r2SCAN+rVV10 predicts that orthorhombic ScSb3S6 (Pbam, No. 55) has a net magnetic moment of 0.00 μB/atom. r2SCAN+rVV10 predicts that Th3PaC4 (R-3m) has a net magnetic moment of 0.00 μB/atom. PBEsol predicts that Lu4GaTe3 (Cmmm) has a net magnetic moment of 0.00 μB/atom. r2SCAN+rVV10 predicts that monoclinic RuTeS (P21, No. 4) has a net magnetic moment of 0.00 μB/atom. PBEsol gives LaCu3Ru4O12 (Im-3) (remark: the magnetic order is undecided) a net magnetic moment of 0.08 μB/atom. r2SCAN gives cubic perovskite EuPdH3 a net magnetic moment of 1.39 μB/atom. r2SCAN predicts that Hf2AlSi (Amm2) has a net magnetic moment of 0.00 μB/atom. r2SCAN predicts that tetragonal Mn3CoFe6Ni6 (I4mm, No. 107) (-1.5% uniaxial strain along [001]) has a net magnetic moment of 2.10 μB/atom. r2SCAN predicts that trigonal AcGaRuO6 (P-31c, No. 163) has a net magnetic moment of 0.00 μB/atom. r2SCAN gives monoclinic Ba3BiRuIrO9 (Cc, No. 9) a net magnetic moment of 0.00 μB/atom. r2SCAN gives InAl3As4 (P-43m) a net magnetic moment of 0.00 μB/atom. r2SCAN+rVV10 gives orthorhombic Ga3Te2Se (Cmcm, No. 63) a net magnetic moment of 0.00 μB/atom.